At the r2SCAN level, PdSrAsP [Amm2] shows a density of 5.41 g/cm³, an energy relative to competing phases of 3 meV atom⁻¹, a cohesive energy of the solid of 3.96 eV atom⁻¹ and a DOS at E_F of 0.16 per eV per atom.